Simulation summary

formula, space group, system, method, result, experiment
rock-salt hafnium(III) nitride, -, +1.2% biaxial strain in the (110) plane, DFT (PBEsol), calculated density 13.80 g cm⁻³; mean nearest-neighbour distance 2.255 Å; minimum first-shell distance around Hf 2.255 Å; longest Hf bond length in the first coordination shell 2.278 Å; εzz (z normal to the (110) plane) -0.823 %, "unstrained HfN (cubic, Fm-3m): density 13.84 g/cm³ (theoretical)"
Rb2PtAs2, Cmcm, -, DFT (PBE), calculated density 5.33 g cm⁻³; E_compound − E_competing phases -133 meV per atom; cohesive energy 3.10 eV/atom, -
Sc2PtSi2, C2/m, -, DFT (r2SCAN), calculated density 6.54 g cm⁻³; E_compound − E_competing phases 33 meV per atom; cohesive energy 5.70 eV/atom; density of states at the Fermi level 0.50 per eV per atom, -
PbF4, I4/mmm, -, r2SCAN+rVV10, calculated density 6.66 g cm⁻³; cohesive energy 3.40 eV/atom, "density 6.7 g/cm³ (293 K), cohesive energy 3.02 eV per atom (heats of formation)"
AgNa4Br5, "R-3m, rhombohedral", -, optB86b-vdW, calculated density 3.87 g cm⁻³; E_compound − E_competing phases 7 meV per atom, -
thallium nickelate, "Pnma, orthorhombic", -, DFT (r2SCAN), calculated density 9.74 g cm⁻³; cohesive energy 3.95 eV/atom; density of states at the Fermi level 0.12 per eV per atom, -
In4Li2S5, "P-3m1, trigonal", -, r2SCAN+rVV10, calculated density 4.04 g cm⁻³; E_compound − E_competing phases 72 meV per atom; cohesive energy 3.53 eV/atom, -
KB2O3F, "P-3, trigonal", -, DFT (r2SCAN), calculated density 2.64 g cm⁻³; E_compound − E_competing phases 15 meV per atom; cohesive energy 5.95 eV/atom, -
SrZnCl4, I41/a, -, rev-vdW-DF2, calculated density 3.24 g cm⁻³, -
FeLu3N4, "Pmmm, orthorhombic", -, DFT (r2SCAN), calculated density 10.79 g cm⁻³; cohesive energy 6.15 eV/atom; density of states at the Fermi level 0.011 per eV per atom, -
cubic rubidium tantalate, -, -, DFT (r2SCAN), calculated density 7.96 g cm⁻³; E_compound − E_competing phases 24 meV per atom; cohesive energy 6.25 eV/atom, -
Li7Fe2O2Cl8, R-3m, -, r2SCAN+U+rVV10, calculated density 2.65 g cm⁻³; E_compound − E_competing phases 53 meV per atom; density of states at the Fermi level 0.05 per eV per atom, -
α-trilithium nitride, -, -, DFT (LDA), calculated density 1.41 g cm⁻³, density 1.28 g/cm³
MgSiSe3, "P21, monoclinic", -, r2SCAN+rVV10, calculated density 3.66 g cm⁻³; cohesive energy 3.79 eV/atom, -
Al2SrH2, "P-3m1, trigonal", -, DFT (r2SCAN), calculated density 2.83 g cm⁻³; E_compound − E_competing phases 29 meV per atom; cohesive energy 3.10 eV/atom; density of states at the Fermi level 0.05 per eV per atom, -
LaRbO2, "R-3m, rhombohedral", -, DFT (r2SCAN), calculated density 5.38 g cm⁻³; E_compound − E_competing phases -102 meV per atom; cohesive energy 5.42 eV/atom, -
HfCu2Tl2Se4, "C2/m, monoclinic", -, r2SCAN+rVV10, calculated density 8.29 g cm⁻³; E_compound − E_competing phases 3 meV per atom; cohesive energy 4.15 eV/atom, -
LiBaBi, Pnma, -, r2SCAN+rVV10, calculated density 6.12 g cm⁻³; E_compound − E_competing phases -68 meV per atom; cohesive energy 3.16 eV/atom, -
Fe2Ce5B6, "R-3m, rhombohedral", -, DFT (PBE), calculated density 8.22 g cm⁻³; E_compound − E_competing phases -39 meV per atom; cohesive energy 5.78 eV/atom; density of states at the Fermi level 1.32 per eV per atom, -
lead dithiocyanate, "C2/c, monoclinic", -, r2SCAN+rVV10, calculated density 4.18 g cm⁻³; E_compound − E_competing phases 250 meV per atom; cohesive energy 4.85 eV/atom, density 3.82 g/cm³ (298 K)
AlOs2Ta3Li2, "Pn-3m, cubic", -, DFT (PBE), calculated density 13.05 g cm⁻³; E_compound − E_competing phases 105 meV per atom; cohesive energy 6.20 eV/atom; density of states at the Fermi level 0.60 per eV per atom, -
Ta3CN, "Pnma, orthorhombic", no spin, r2SCAN+rVV10, calculated density 15.54 g cm⁻³; cohesive energy 8.27 eV/atom; density of states at the Fermi level 0.355 per eV per atom, -
CrSb2S4I, "C2/m, monoclinic", -, r2SCAN+rVV10, calculated density 4.69 g cm⁻³; E_compound − E_competing phases 51 meV per atom; cohesive energy 3.42 eV/atom, -
InAuCs2, "Cmcm, orthorhombic", -, DFT (r2SCAN), calculated density 5.12 g cm⁻³; cohesive energy 2.02 eV/atom; density of states at the Fermi level 0.87 per eV per atom, -